Q: What does DFT (PBE) give for GaSc3B2N6 in Cm?
A: The cell volume V is 259.5 Å³ and the number of atoms in the cell is 24.

Q: What does r2SCAN+rVV10 give for SnClF in Pnma?
A: The cell volume V (12 atoms) is 276.4 Å³.

Q: What does r2SCAN meta-GGA give for SrCu$_{2}$O$_{4}$ in I4$_{1}$/a?
A: The cell volume V (Z = 4) is 335.4 Å³.

Q: What does optB86b-vdW give for W$_{2}$N$_{3}$ in P6$_{3}$/mmc?
A: The cell volume V is 112.6 Å³, the number of atoms in the cell is 10 and the volume per atom is 11.26 Å³.

Task: estimate the r2SCAN meta-GGA result for Ag2InGaO4 in P2/m.
Answer: cell volume V 106.7 Å³, number of formula units Z 1 and volume per atom 13.34 Å³

Q: What does MACE-MPA-0 (machine-learned potential) give for BaCaYBiO$_{6}$ in F$\bar{4}$3m?
A: The cell volume V (Z = 4) is 643.1 Å³.

Task: estimate the r2SCAN meta-GGA result for NbVW in P$\bar{3}$m1.
Answer: cell volume V (6 atoms) 94.03 Å³ and volume per atom 15.67 Å³

Q: What does PET-OMAD-S (machine-learned potential) give for TaTiWC$_{3}$ in I4mm?
A: The cell volume V (12 atoms) is 124.6 Å³.